Calculated properties

- AgCrF6 in P-1, triclinic: r²SCAN+U+rVV10 ⟨V_Bader⟩(Ag) 14.8 Å3, ⟨V_Bader⟩(Cr) 6.3 Å3, ⟨V_Bader⟩(F) 13.0 Å3
- Cr4SnTe8 in R-3m: r²SCAN+rVV10 ⟨V_Bader⟩(Cr) 12.1 Å3, ⟨V_Bader⟩(Sn) 23.7 Å3, ⟨V_Bader⟩(Te) 37.7 Å3
- La6Rh3Sn in P2_1/m, monoclinic: r2SCAN ⟨V_Bader⟩(La) 26.8 Å3, ⟨V_Bader⟩(Rh) 33.4 Å3, ⟨V_Bader⟩(Sn) 42.8 Å3
- Sc2I3 in C2/m: r²SCAN+rVV10 ⟨V_Bader⟩(Sc) 17.4 Å3, ⟨V_Bader⟩(I) 45.5 Å3
- Mg14FeAlO16 in Pmmm: r²SCAN+U ⟨V_Bader⟩(Mg) 4.5 Å3, ⟨V_Bader⟩(Fe) 11.2 Å3, ⟨V_Bader⟩(Al) 3.3 Å3, ⟨V_Bader⟩(O) 13.8 Å3
- Y3ZrO in Pm-3m, cubic: r2SCAN ⟨V_Bader⟩(Y) 20.5 Å3, ⟨V_Bader⟩(Zr) 41.5 Å3, ⟨V_Bader⟩(O) 13.6 Å3
- VRhPt2 in Amm2: r2SCAN ⟨V_Bader⟩(V) 9.0 Å3, ⟨V_Bader⟩(Rh) 14.7 Å3, ⟨V_Bader⟩(Pt) 16.7 Å3
- Ca2YRh in Amm2, orthorhombic: r²SCAN+rVV10 ⟨V_Bader⟩(Ca) 23.7 Å3, ⟨V_Bader⟩(Y) 37.1 Å3, ⟨V_Bader⟩(Rh) 39.9 Å3
- Ti2Ta3Ge3 in P6_3/mcm, hexagonal: r2SCAN ⟨V_Bader⟩(Ti) 10.2 Å3, ⟨V_Bader⟩(Ta) 16.8 Å3, ⟨V_Bader⟩(Ge) 19.2 Å3
- La2ZnIn in P4/mmm, tetragonal: r2SCAN ⟨V_Bader⟩(La) 26.0 Å3, ⟨V_Bader⟩(Zn) 27.4 Å3, ⟨V_Bader⟩(In) 35.4 Å3
- La4ZnN2 in Cmcm, orthorhombic: r2SCAN ⟨V_Bader⟩(La) 24.9 Å3, ⟨V_Bader⟩(Zn) 32.5 Å3, ⟨V_Bader⟩(N) 17.1 Å3
- HfTiN in Pmn2_1, orthorhombic: r2SCAN ⟨V_Bader⟩(Hf) 17.4 Å3, ⟨V_Bader⟩(Ti) 12.1 Å3, ⟨V_Bader⟩(N) 11.9 Å3
- YScPd2 in P4/mmm, tetragonal: r2SCAN ⟨V_Bader⟩(Y) 15.5 Å3, ⟨V_Bader⟩(Sc) 11.0 Å3, ⟨V_Bader⟩(Pd) 26.0 Å3
- Sr2Pt3CuAl4 in P-4m2: r2SCAN ⟨V_Bader⟩(Sr) 17.8 Å3, ⟨V_Bader⟩(Pt) 35.0 Å3, ⟨V_Bader⟩(Cu) 20.4 Å3, ⟨V_Bader⟩(Al) 8.8 Å3
- C22H18Cl2N2Pd in P-1, triclinic: r²SCAN+rVV10 ⟨V_Bader⟩(N) 11.2 Å3, ⟨V_Bader⟩(H) 6.6 Å3, ⟨V_Bader⟩(Pd) 17.0 Å3, ⟨V_Bader⟩(C) 10.9 Å3, ⟨V_Bader⟩(Cl) 30.6 Å3
- CaRuRhAs2 in I-4m2, tetragonal: r2SCAN ⟨V_Bader⟩(Ca) 14.1 Å3, ⟨V_Bader⟩(Ru) 18.3 Å3, ⟨V_Bader⟩(Rh) 18.4 Å3, ⟨V_Bader⟩(As) 20.9 Å3
- K3La2YO6 in C2/m, monoclinic: r2SCAN ⟨V_Bader⟩(K) 19.6 Å3, ⟨V_Bader⟩(La) 19.2 Å3, ⟨V_Bader⟩(Y) 13.0 Å3, ⟨V_Bader⟩(O) 17.0 Å3
- Ba5Bi3O in I4/mcm, tetragonal: r²SCAN+rVV10 ⟨V_Bader⟩(Ba) 30.9 Å3, ⟨V_Bader⟩(Bi) 57.2 Å3, ⟨V_Bader⟩(O) 18.7 Å3
- CsAgRu2O8 in R-3, rhombohedral: r2SCAN ⟨V_Bader⟩(Cs) 34.7 Å3, ⟨V_Bader⟩(Ag) 16.1 Å3, ⟨V_Bader⟩(Ru) 12.3 Å3, ⟨V_Bader⟩(O) 17.0 Å3
- FeCo3 in P-1, triclinic: r2SCAN ⟨V_Bader⟩(Fe) 10.8 Å3, ⟨V_Bader⟩(Co) 11.3 Å3
- Ba2Ag2Ga in C2/m, monoclinic: r2SCAN ⟨V_Bader⟩(Ba) 31.9 Å3, ⟨V_Bader⟩(Ag) 34.3 Å3, ⟨V_Bader⟩(Ga) 29.8 Å3
- La2YScS4 in P2/m, monoclinic: r2SCAN ⟨V_Bader⟩(La) 22.9 Å3, ⟨V_Bader⟩(Y) 14.8 Å3, ⟨V_Bader⟩(Sc) 11.3 Å3, ⟨V_Bader⟩(S) 26.7 Å3
- Cs3Hg2CdF9 in P-3m1, trigonal: r2SCAN ⟨V_Bader⟩(Cs) 32.9 Å3, ⟨V_Bader⟩(Hg) 17.5 Å3, ⟨V_Bader⟩(Cd) 13.9 Å3, ⟨V_Bader⟩(F) 15.0 Å3
- BaSrMgNbO6 in F-43m, cubic: r2SCAN ⟨V_Bader⟩(Ba) 21.1 Å3, ⟨V_Bader⟩(Sr) 16.9 Å3, ⟨V_Bader⟩(Mg) 4.5 Å3, ⟨V_Bader⟩(Nb) 8.6 Å3, ⟨V_Bader⟩(O) 13.7 Å3
- LaGa4 in I4/mmm: r2SCAN ⟨V_Bader⟩(La) 23.4 Å3, ⟨V_Bader⟩(Ga) 19.7 Å3
- Sc6Zn2Ga in Immm: r2SCAN ⟨V_Bader⟩(Sc) 16.2 Å3, ⟨V_Bader⟩(Zn) 27.7 Å3, ⟨V_Bader⟩(Ga) 37.1 Å3
- La7GeN5 in Cmcm, orthorhombic: r2SCAN ⟨V_Bader⟩(La) 22.2 Å3, ⟨V_Bader⟩(Ge) 34.1 Å3, ⟨V_Bader⟩(N) 17.0 Å3
- CaMnTa2N4 in Cmcm, orthorhombic: r2SCAN ⟨V_Bader⟩(Ca) 11.1 Å3, ⟨V_Bader⟩(Mn) 8.9 Å3, ⟨V_Bader⟩(Ta) 10.9 Å3, ⟨V_Bader⟩(N) 12.3 Å3
- Au14InSn in P4/mmm: r2SCAN ⟨V_Bader⟩(Au) 18.4 Å3, ⟨V_Bader⟩(In) 15.3 Å3, ⟨V_Bader⟩(Sn) 16.7 Å3
- K2NaNpF6 in P2_1/c, monoclinic: r²SCAN+U ⟨V_Bader⟩(K) 19.7 Å3, ⟨V_Bader⟩(Na) 8.2 Å3, ⟨V_Bader⟩(Np) 19.5 Å3, ⟨V_Bader⟩(F) 17.9 Å3
- C18H24Br4I2S8 in C2/m, monoclinic: r²SCAN+rVV10 ⟨V_Bader⟩(C) 9.2 Å3, ⟨V_Bader⟩(H) 6.8 Å3, ⟨V_Bader⟩(S) 23.3 Å3, ⟨V_Bader⟩(I) 43.0 Å3, ⟨V_Bader⟩(Br) 36.4 Å3
- Y2TiPt4Ge3 in P-4m2: r2SCAN ⟨V_Bader⟩(Y) 15.3 Å3, ⟨V_Bader⟩(Ti) 10.4 Å3, ⟨V_Bader⟩(Pt) 23.6 Å3, ⟨V_Bader⟩(Ge) 16.1 Å3